Compound, Space group, Case, Theory, Result
Ba3Co2Sn7, Cmmm, -, r2SCAN meta-GGA, E_hull 169 meV/atom; cohesive energy of the solid 3.55 eV atom⁻¹; Fermi-level density of states 0.59 per eV per atom; unrenormalized Sommerfeld coefficient γ0 16.7 mJ/(mol K²); crystallographic density Dx 6.73 g/cc; formation energy per atom including spin-orbit coupling -0.354 eV atom⁻¹
LaAsO3, P21/m, -, r2SCAN meta-GGA, heat capacity at constant volume (50 K) 22.5 J/(mol K); heat capacity at constant volume (100 K) 51.5 J/(mol K); heat capacity at constant volume (200 K) 83.5 J/(mol K); heat capacity at constant volume (298 K) 99.5 J/(mol K); heat capacity at constant volume (600 K) 117.0 J/(mol K); heat capacity at constant volume (1000 K) 121.5 J/(mol K)
ZnZr4N3, P63/mmc, -, "r2SCAN, harmonic, at constant volume", "Cv (r2SCAN, harmonic, T = 298 K) 165.6 J/(mol K)"
NbHfS4, P-6m2, -, PBEsol+DMFT, electronic specific heat coefficient Cel/T 9.132 mJ/(mol K²)
Sc4MgRu5, P4/mmm, -, r2SCAN meta-GGA, E_hull 82 meV/atom; cohesive energy of the solid 5.32 eV atom⁻¹; Fermi-level density of states 0.91 per eV per atom; unrenormalized Sommerfeld coefficient γ0 21.4 mJ/(mol K²); crystallographic density Dx 7.34 g/cc
Na5Ca2SF2, P-3m1, -, "r2SCAN, harmonic", "band-edge frequency ratio f_upper/f_lower of the first phononic bandgap calculated with r2SCAN (1 if no gap exists) 1; E_ZPE (r2SCAN) 28.2 meV/atom; S_vib(298 K, r2SCAN) 365 J/(mol K)"
TlNi3O6, C2/m, "(010) surface, 12.7 Å film", PBEsol+DMFT, electronic specific heat coefficient Cel/T 23.35 mJ/(mol K²)
titanium tritelluride (TiTe3), P4/mmm, +2% biaxial strain in the (110) plane, PBEsol+DMFT, electronic specific heat coefficient Cel/T 83.72 mJ/(mol K²)
defect chalcopyrite HgGa2S4, I-4, -, r2SCAN meta-GGA, S_vib at 50 K 35.0 J/(mol K); S_vib at 100 K 83.3 J/(mol K); S_vib at 200 K 164.5 J/(mol K); S_vib at 298 K 224.7 J/(mol K); S_vib at 600 K 339.5 J/(mol K); S_vib at 1000 K 427.7 J/(mol K)
NbV2C2, R-3m, -, PBEsol+DMFT, electronic specific heat coefficient Cel/T 7.560 mJ/(mol K²)
YCr6Si6, Amm2, -, r2SCAN meta-GGA, E_hull 110 meV/atom; cohesive energy of the solid 4.33 eV atom⁻¹; Fermi-level density of states 0.42 per eV per atom; unrenormalized Sommerfeld coefficient γ0 12.9 mJ/(mol K²); crystallographic density Dx 5.15 g/cc
Hf2TiN, Immm, -, PBEsol+DMFT at 600 K with a fixed double counting, "minimum of the magnetic-ion character at the VBM and at the CBM (DMFT, 0 if gapless or if the gap is set by a wide band) 0.00 %; electronic heat capacity coefficient by DMFT 5.28 mJ/(mol K²)"
NiRh5Pt4, P4/mmm, -, r2SCAN meta-GGA, E_hull 44 meV/atom; cohesive energy of the solid 5.47 eV atom⁻¹; Fermi-level density of states 1.35 per eV per atom; unrenormalized Sommerfeld coefficient γ0 31.8 mJ/(mol K²); crystallographic density Dx 15.93 g/cc; formation energy per atom including spin-orbit coupling -0.016 eV atom⁻¹
NbSi7C8, P3m1, -, PBEsol+DMFT, electronic specific heat coefficient Cel/T 5.89 mJ/(mol K²)
Sc4GaAsTe2, P2/m, -, r2SCAN meta-GGA, E_hull 60 meV/atom; cohesive energy of the solid 4.52 eV atom⁻¹; Fermi-level density of states 0.27 per eV per atom; unrenormalized Sommerfeld coefficient γ0 5.04 mJ/(mol K²); crystallographic density Dx 5.17 g/cc; formation energy per atom including spin-orbit coupling -1.223 eV atom⁻¹
Y2CoAl(110) surface, P4/mmm, 4.8 Å film, PBEsol+DMFT, electronic specific heat coefficient Cel/T 14.336 mJ/(mol K²)